Calculated properties

crystal	space group	case	theory	remark	result
Sr2SeS	P4/mmm	conduction-band electrons	HSE06+SOC	-	Seebeck coefficient S at T = 600 K and doping concentration 1e+18 cm⁻³ -580 μV/K; Seebeck coefficient S at T = 600 K and doping concentration 1e+19 cm⁻³ -382 μV/K; Seebeck coefficient S at T = 600 K and doping concentration 1e+20 cm⁻³ -194 μV/K; Seebeck coefficient S at T = 600 K and doping concentration 1e+21 cm⁻³ -59 μV/K
Pd5Sn	R32	-	PBEsol	without LO-TO splitting	maximum zone-center phonon frequency (no LO-TO splitting) 211 1/cm
Sr3LaMn4O12	Pmm2	-	r2SCAN+U	-	mean Sr Bader volume 14.9 Å³; mean La Bader volume 16.7 Å³; mean Mn Bader volume 6.7 Å³; mean O Bader volume 11.4 Å³
CoPd7	I4/mmm	-	PBEsol	-	bulk resistivity at room temperature 6.4 μΩ-cm
C6H3ONCl4	P-1	-	r2SCAN+rVV10	-	size of the N NMR quadrupolar coupling C_Q 2.03 MHz; max. NQR freq. (N) 1.80 MHz
Ca3PtPd8	R-3m	-	HSE06	-	calculated band gap 0.00 eV
ScAl2C2 (scandium aluminum carbide)	P-3m1	spin-orbit: if heavy	r2SCAN with the coupling to phonons	-	Sommerfeld coefficient γ (r2SCAN, SOC-corrected where applicable) 3.44 mJ/(mol K²)
La2IrSn2	C2/m	-	r2SCAN	-	reflectance at 450 nm 46 %; reflectance at 550 nm 48 %; reflectance at 633 nm 49 %; reflectance at 650 nm 48 %
Nb-Fe compound Nb2Fe	Cmcm	-	r2SCAN	-	calculated density 8.44 g/cc; energy relative to competing phases 104 meV/atom; crystal binding energy relative to isolated atoms 5.76 eV/atom; DOS(E_F) 0.92 per eV per atom
SeS	C2	-	r2SCAN and r2SCAN+rVV10	signs depend on the cell's orientation	Pockels coefficient r63 -3.35 pm/V; Pockels coefficient r22 -2.49 pm/V; Pockels coefficient r52 -2.14 pm/V; Pockels coefficient r41 -2.00 pm/V; Pockels coefficient r12 1.37 pm/V; Pockels coefficient r43 -1.10 pm/V
Sr5Bi3O12 (strontium bismuth oxide)	P-1	-	Meep, on r2SCAN	-	WGP extinction ratio at 248 nm 5.6 dB; wire-grid transmission for the passed polarisation at 248 nm 75 %
GeS2F12	Pnnm	-	optB86b-vdW	-	V/N 14.1 Å³ per atom
KTaS4 (potassium tantalum sulfide)	C2/c	-	r2SCAN+rVV10	-	n(K 3p) per atom summed over filled states 6.0; barycentre of the filled part of the K 3p band referenced to the valence band edge E_v -13.15 eV; n(Ta 5d) per atom summed over filled states 3.6; n(S 3p) per atom summed over filled states 4.5; barycentre of the filled part of the S 3p band referenced to the valence band edge E_v -2.65 eV
Li4Ca2MgSi2N6	C2/m	electrons	r2SCAN+SOC	-	maximum PF/τ at 300 K with a Seebeck coefficient of at least 100 μV/K in magnitude 6.8 ×10¹⁰ W/(m K² s)
Na6Sn2S7 (sodium tin sulfide)	C2/c	-	r2SCAN	-	nearest-neighbour Sn–S distance 2.37 Å; nearest-neighbour Na–S distance 2.77 Å
CdSiAsP	Cc	substitutional C on the P site, defect formation energy minimized over growth conditions	r2SCAN with HSE06 band edges	-	formation energy E_f of the defect with charge 0 for a Fermi level at the top of the valence band 2.78 eV; formation energy E_f of the defect with charge -1 for a Fermi level at the top of the valence band 2.80 eV